DFT results

1. tetragonal HfGeO4 (P4/nbm): GGA-PBEsol (remark: doubtful) volume of the unit cell (12 atoms) 122.3 Å³
2. TaNi3 (R-3m): PET-OMat-S (machine-learned potential) conventional cell volume (hexagonal axes, Z = 9) 443.9 Å³
3. C15 YIr2 (Fd-3m): AM05+U conventional cell volume (24 atoms) 419.1 Å³, volume per atom 17.46 Å³
4. tetragonal Pd3Au5 (I4/mmm): PET-OMat-S (machine-learned potential) unit-cell volume (16 atoms) 269.9 Å³
5. LaMnAl (Imma): r²SCAN cell volume (12 atoms) 268.0 Å³
6. rhombohedral Pb3SnS4 (R-3m): vdW-DF-cx volume of the conventional unit cell (hexagonal axes) 608.8 Å³, number of atoms in the cell 24
7. Mg6CdHgF16 (C2/m): GGA-PBEsol unit cell volume 580.7 Å³, number of formula units Z 2
8. L12 ScIn3: MACE-MPA-0 (machine-learned potential) unit cell volume 93.33 Å³, number of atoms in the cell 4
9. La2AuCdSi2 (P-6m2): r²SCAN volume of the unit cell (Z = 1) 145.8 Å³
10. Ba2SeH2 (I4/mmm): PBE0 cell volume (Z = 2) 241.5 Å³, volume per atom 24.15 Å³
11. monoclinic BiSbS3 (Cm): LDA unit-cell volume 466.2 Å³, number of formula units Z 4, volume per atom 23.31 Å³
12. monoclinic K4AgAuBi2 (C2/m): SevenNet-0 (machine-learned potential) cell volume V (16 atoms) 576.5 Å³